LaPt3Sb (space group I4mm) by r2SCAN -> permittivity at 633 nm (ε1) 7.0, permittivity at 633 nm (ε2) 14